Calculated properties

GGA-PBEsol run on Ga5PBi2Sb2 [#160] finished: conventional cell volume (hexagonal axes, Z = 3) = 839.7 Å³
HSE06 run on Zn2SnS4 [#121] finished: conventional cell volume = 321.9 Å³, number of atoms in the cell = 14
HSE06 run on Ni3Ga2Al [#164] finished: conventional cell volume (6 atoms) = 71.42 Å³
r²SCAN run on K2Ba5Nb8O26 [#71] finished: conventional cell volume (82 atoms) = 1228 Å³
GGA-PBE run on FeRh8 [#164] finished: conventional cell volume (Z = 1) = 124.7 Å³
GGA-PBEsol run on ScZrTi2As2 [#107] finished: conventional cell volume = 206.6 Å³, number of formula units Z = 2
SevenNet-l3i5 (machine-learned potential) run on KBiF6 [#132] finished: conventional cell volume = 301.0 Å³, number of atoms in the cell = 16
PET-MAD-S 1.6 (machine-learned potential) run on Heusler Ni2CuSn finished: conventional cell volume (Z = 4) = 207.2 Å³